At the PET-MAD, harmonic (on a structure that the potential relaxed and DFT didn't) level, B4 C1 Sc1 V2 (space group #166) shows an upper-to-lower edge frequency ratio of the lowest phonon band gap (machine-learning potential, 1 if no gap) of 1.1, a zero-point energy from a machine-learned potential of 87.5 meV per atom, a harmonic lattice entropy at 298 K from ML force field phonons of 100.8 J/(mol K) and a lattice specific heat Cv at 298 K (harmonic phonons, ML potential) of 131.2 J/(mol K).